| formula | space group | system | functional | remark | result |
|---|---|---|---|---|---|
| Ag2BiGeS4 | Pmn21 | - | r²SCAN+rVV10 | elastically unstable | elastic constant (C11) 107 GPa; elastic constant (C12) 25.4 GPa; elastic constant (C13) 21.9 GPa; elastic constant (C22) 44.1 GPa; elastic constant (C23) 0.8 GPa; elastic constant (C33) 52.2 GPa |
| SnV16S24 | P-1 | - | DFT-r2SCAN | - | volume 17.8 Å³/atom |
| SrB2S4 | I4/m | - | DFT-r2SCAN | - | mean Bader basin volume (Sr) 20.6 Å³; mean Bader basin volume (B) 3.7 Å³; mean Bader basin volume (S) 27.3 Å³ |
| Zr2ON2 | Pnma | - | DFT-r2SCAN | - | formation energy -2.31 eV/atom |
| Ba2NiPtO6 | Fm-3m | - | r²SCAN+U | - | calculated band gap with spin-orbit coupling 0.00 eV |
| Zr3Co4Si4 | Immm | biaxial ε∥ = -2.4%, (001) plane | mBEEF | - | density of states within about 0.4 eV of the Fermi level 0.594 states/eV per atom |
| amorphous Hf57La43 oxynitride with 28% N | - | - | r²SCAN+rVV10 | a learned potential made the glass | harmonic heat capacity (100 K) 0.132 J/(g K); harmonic heat capacity (150 K) 0.186 J/(g K); harmonic heat capacity (200 K) 0.227 J/(g K); harmonic heat capacity (250 K) 0.255 J/(g K); harmonic heat capacity (300 K) 0.276 J/(g K); harmonic heat capacity (400 K) 0.301 J/(g K) |
| Co2NiSi2 | P3m1 | - | MACE-MPA-0 (machine-learned potential) | without LO-TO splitting | highest zone-center phonon frequency 357 cm-1 |
| Ba6PtCuAu2 | R3 | - | DFT-r2SCAN | - | mean Bader basin volume (Ba) 39.2 Å³; mean Bader basin volume (Pt) 46.3 Å³; mean Bader basin volume (Cu) 44.8 Å³; mean Bader basin volume (Au) 49.7 Å³ |
| LaVP2 | C2/c | - | r²SCAN+rVV10 | - | formation energy -1.31 eV/atom |
| C6H3KN2O4 | Cc | - | r²SCAN+rVV10 | - | formation energy -0.66 eV/atom |
| ordered Mg0.25Zn0.75Se | C2/m | - | DFT-r2SCAN | - | calculated band gap 0.53 eV |